First-principles data

LAK predicts that Co2Ru (P-3m1, trigonal) (remark: not the ground state) has a net moment of 4.88 μB/formula unit. DFT (r2SCAN) gives TlSb2O6 (P42/mnm) a magnetic moment of 0.00 μB per formula unit. DFT (LDA) gives CdFe2O4 (Imma) a magnetic moment per formula unit of 0.04 μB. DFT (r2SCAN) gives HgLa2O2 (I4/mmm, tetragonal) a net moment of 0.00 μB/formula unit. vdW-DF-cx predicts that double perovskite Ba2MnMoO6 (remark: other calculations of this phase find no net moment) has a net magnetic moment of 3.46 μB per formula unit. r2SCANh gives As3Cl2KO4 (P1, triclinic) a net moment per formula unit of 0.00 μB. DFT (LDA) predicts that AsCrPt6 (P4/mmm, tetragonal) (remark: another spin order may be lower) has a total magnetic moment per formula unit of 3.52 μB. DFT (r2SCAN) predicts that CoRu (Pmma, orthorhombic) (remark: other calculations of this phase find no net moment) has a magnetic moment per formula unit of 1.56 μB. rVV10 predicts that CuH4VO4 (P-1) (remark: another spin order may be lower) has a magnetic moment of 2.0 μB per formula unit. rVV10 gives LiNbO3-type FeO3Ti a net moment per formula unit of 0.00 μB. r2SCAN+U predicts that Sr2CuTiO5 (P4mm) has a magnetic moment of 0.00 μB per formula unit. MS2 gives Heusler Rh2MnGe (Fm-3m) a magnetic moment of 5.01 μB/formula unit. r2SCAN+rVV10 predicts that Mn2Au2Te (P4/nmm) has a total spin moment of 0.00 μB/formula unit. r2SCANh predicts that O2Ti (C2/m, monoclinic) has a total magnetic moment per formula unit of 0.00 μB. r2SCAN+rVV10 gives Bi2Pt3S2 (I2_13, cubic) a net magnetic moment of 0.00 μB/formula unit. DFT-PBE predicts that Ag4GeTe3 (P6_3/mmc, hexagonal) has a net magnetic moment of 0.00 μB per formula unit. DFT (r2SCAN) gives BiMn2S (C2/m, monoclinic) (remark: another spin order may be lower) a net magnetic moment of 8.91 μB per formula unit. r2SCAN+rVV10 gives Cl2Cs2I4Ti (I4/mmm, tetragonal) a magnetic moment of 0.00 μB/formula unit. HSE06+D3 predicts that Cu3PdSbSe5 (P212121) has a net magnetisation of 0.00 μB per formula unit. PBE+U predicts that Ba2KO9V3 (P-3m1, trigonal) has a magnetic moment per formula unit of 0.00 μB. r2SCAN+rVV10 gives GaPdS3 (P4_2/m, tetragonal) a total spin moment of 0.00 μB/formula unit. DFT (r2SCAN) gives Na2NbO4Rb (I-42m, tetragonal) a net magnetisation of 0.00 μB per formula unit. DFT-PBEsol predicts that Al3Co4Si (P4/mmm, tetragonal) has a total magnetic moment per formula unit of 1.10 μB. DFT-PBEsol predicts that HfMgN3Nb (Imm2, orthorhombic) has a total magnetic moment per formula unit of 0.00 μB.